Simulation summary

## K2PbSeS (P21/m)
HSE06 hybrid DFT results
calculated VBM–CBM gap: 1.74 eV

## CsWBr6 (C2/c)
r2SCAN+U+rVV10 results
calculated smallest direct gap: 1.13 eV
calculated E_g^SOC: 1.03 eV